{"compound": "wolframite-type NiMoO4", "system": "+2.4% uniaxial strain along [100]", "method": "PBEsol", "remark": "not the ground state", "minimum optical phonon frequency ω_min at the Γ point (imaginary modes negative) [cm⁻¹]": 111.7}
{"compound": "L10 VPt", "system": "+1.5% biaxial strain in the (100) plane", "method": "PET-OMat-S (machine-learned potential)", "minimum optical phonon frequency ω_min at the Γ point (imaginary modes negative) [cm⁻¹]": 150.3}
{"compound": "AlN", "space_group": "F-43m", "system": "+3.6% shear strain between [001] and [110]", "method": "AM05", "minimum optical phonon frequency ω_min at the Γ point (imaginary modes negative) [cm⁻¹]": 638.5}
{"compound": "In1 K1 Te1", "space_group": "Cmcm", "method": "PET-MAD-S 1.6 (machine-learned potential)", "minimum optical phonon frequency ω_min at the Γ point (imaginary modes negative) [cm⁻¹]": 44.35}
{"compound": "Ni1 V1", "space_group": "P4/mmm", "method": "HISS", "minimum optical phonon frequency ω_min at the Γ point (imaginary modes negative) [cm⁻¹]": 200.2}
{"compound": "NiAs-type NbS", "space_group": "P63/mmc", "system": "-2% uniaxial strain along [1-100]", "method": "MACE-MPA-0 (machine-learned potential)", "minimum optical phonon frequency ω_min at the Γ point (imaginary modes negative) [cm⁻¹]": 124.7}
{"compound": "CsRbHOCl", "space_group": "P1", "system": "+1.5% biaxial strain in the (001) plane", "method": "MACE-MPA-0 (machine-learned potential)", "minimum optical phonon frequency ω_min at the Γ point (imaginary modes negative) [cm⁻¹]": 34.88}
{"compound": "Ta2CrCo", "space_group": "P4/mmm", "method": "PET-OMat-S (machine-learned potential)", "minimum optical phonon frequency ω_min at the Γ point (imaginary modes negative) [cm⁻¹]": 88.31}
{"compound": "GaMoO4F", "space_group": "P4/nmm", "system": "at 8 GPa", "method": "PBEsol", "minimum optical phonon frequency ω_min at the Γ point (imaginary modes negative) [cm⁻¹]": -131.8}
{"compound": "Ga2 In1 N3", "space_group": "P3m1", "system": "on the lattice of InAl2N3", "method": "SevenNet-l3i5 (machine-learned potential)", "minimum optical phonon frequency ω_min at the Γ point (imaginary modes negative) [cm⁻¹]": 51.40}
{"compound": "NaAlS2", "space_group": "C2/c", "system": "on the lattice of InAlS2", "method": "r2SCAN", "minimum optical phonon frequency ω_min at the Γ point (imaginary modes negative) [cm⁻¹]": 45.63}
{"compound": "CH3Cl", "space_group": "Cmc21", "system": "at 6 GPa", "method": "HSE06+D3", "minimum optical phonon frequency ω_min at the Γ point (imaginary modes negative) [cm⁻¹]": 121.1}
{"compound": "Ni1 Ta1 Ti1", "space_group": "Fmmm", "method": "PBEsol", "minimum optical phonon frequency ω_min at the Γ point (imaginary modes negative) [cm⁻¹]": 97.28, "electron-phonon coupling constant λ": 0.625, "electronic mean free path ℓ at 300 K [nm]": 2.183}
{"compound": "As3 B7 N4", "space_group": "I-4m2", "method": "r2SCAN", "minimum optical phonon frequency ω_min at the Γ point (imaginary modes negative) [cm⁻¹]": 125.5, "direction-averaged lattice contribution to the thermal conductivity at 300 K [W/mK]": 46.72, "lattice contribution to the thermal conductivity normal to the c axis at 300 K [W/mK]": 61.58, "κl,avg (300 K, no isotope scattering) [W/mK]": 47.78}
{"compound": "Cd3 Hg2 S4 Se1", "space_group": "R3m", "method": "r2SCAN", "minimum optical phonon frequency ω_min at the Γ point (imaginary modes negative) [cm⁻¹]": 19.82}
{"compound": "ZrMo2AlN4", "space_group": "P3m1", "method": "PET-OMAD-S (machine-learned potential)", "minimum optical phonon frequency ω_min at the Γ point (imaginary modes negative) [cm⁻¹]": 80.39}
{"compound": "Bi1 I6 In2 Rb1", "space_group": "R3", "method": "r2SCAN", "minimum optical phonon frequency ω_min at the Γ point (imaginary modes negative) [cm⁻¹]": 22.43}
{"compound": "ScGe", "space_group": "Cmcm", "system": "+1.5% shear strain between [001] and [100]", "method": "HISS", "minimum optical phonon frequency ω_min at the Γ point (imaginary modes negative) [cm⁻¹]": 119.2}
{"compound": "BCl", "space_group": "P42/nmc", "method": "rVV10", "minimum optical phonon frequency ω_min at the Γ point (imaginary modes negative) [cm⁻¹]": 31.32}
{"compound": "Ga1 In3 P3 Sb1", "space_group": "R3m", "method": "r2SCAN", "minimum optical phonon frequency ω_min at the Γ point (imaginary modes negative) [cm⁻¹]": 40.22}
{"compound": "yuanjiangite (AuSn)", "system": "+1% uniaxial strain along [1-100]", "method": "SevenNet-l3i5 (machine-learned potential)", "minimum optical phonon frequency ω_min at the Γ point (imaginary modes negative) [cm⁻¹]": 36.97}
{"compound": "Al1 Ga1 P2", "space_group": "C2/m", "method": "r2SCAN+D3(BJ)", "minimum optical phonon frequency ω_min at the Γ point (imaginary modes negative) [cm⁻¹]": 78.69}
{"compound": "Ge1 Mg2 Se4", "space_group": "Fd-3m", "system": "at 3 GPa", "method": "PBEsol", "minimum optical phonon frequency ω_min at the Γ point (imaginary modes negative) [cm⁻¹]": 44.84}
{"compound": "Au1 Sb1 Sr1", "space_group": "P-6m2", "system": "-1.6% uniaxial strain along [11-20]", "method": "r2SCAN", "minimum optical phonon frequency ω_min at the Γ point (imaginary modes negative) [cm⁻¹]": 34.57}
{"compound": "Ge1 La2 Zn1", "space_group": "Fm-3m", "method": "HISS+SOC", "minimum optical phonon frequency ω_min at the Γ point (imaginary modes negative) [cm⁻¹]": 113.1}
{"compound": "Al1 B2", "space_group": "P6/mmm", "system": "+1% uniaxial strain along [0001], other dimensions held", "method": "LDA", "minimum optical phonon frequency ω_min at the Γ point (imaginary modes negative) [cm⁻¹]": 292.6}
{"compound": "Bi1 La1 Ni1", "space_group": "P63/mmc", "method": "r2SCAN", "minimum optical phonon frequency ω_min at the Γ point (imaginary modes negative) [cm⁻¹]": -54.30}
{"compound": "Rh5 Ti1", "space_group": "Cmmm", "system": "-1% uniaxial strain along [001]", "method": "PET-MAD-S 1.6 (machine-learned potential)", "minimum optical phonon frequency ω_min at the Γ point (imaginary modes negative) [cm⁻¹]": 126.4}
{"compound": "Ga1 S1", "space_group": "R-3m", "system": "+0.75% shear strain between [11-20] and [0001]", "method": "rVV10", "minimum optical phonon frequency ω_min at the Γ point (imaginary modes negative) [cm⁻¹]": 70.90}
{"compound": "TiV5", "space_group": "C2/m", "method": "r2SCAN", "minimum optical phonon frequency ω_min at the Γ point (imaginary modes negative) [cm⁻¹]": 125.6}
{"compound": "Pb3 Si3 Sn2", "space_group": "Cmm2", "method": "PET-MAD-S 1.6 (machine-learned potential)", "minimum optical phonon frequency ω_min at the Γ point (imaginary modes negative) [cm⁻¹]": 23.87}
{"compound": "Mg1 Nb2 Ni3", "space_group": "P4/mmm", "system": "on the lattice of MgNb2Ir3", "method": "HISS", "minimum optical phonon frequency ω_min at the Γ point (imaginary modes negative) [cm⁻¹]": 63.02}